Zn7Sn(SH)8Cl8 in P1
functional: r²SCAN
cell volume (32 atoms): 673.3 Å³
volume per atom: 21.04 Å³

Al5NAsP2Sb in Cm
functional: r²SCAN
volume of the conventional unit cell (Z = 2): 397.2 Å³

Zn$_{2}$GeO$_{4}$ in #148
functional: rVV10
cell volume V (hexagonal axes): 1754 Å³
number of formula units Z: 18
volume per atom: 13.92 Å³

SiC in #44
functional: GGA-PBEsol
volume of the conventional unit cell (Z = 6): 130.1 Å³
volume per atom: 10.84 Å³